{"formula": "Sc4O4S3", "sg": "Amm2, orthorhombic", "xc": "r²SCAN", "C44 [GPa]": 31.2, "C55 [GPa]": 18.4, "C66 [GPa]": 81.1}
{"formula": "La4P3F", "sg": "Cmmm, orthorhombic", "xc": "r²SCAN+rVV10", "C44 [GPa]": 31.8, "C55 [GPa]": 57.6, "C66 [GPa]": 28.3}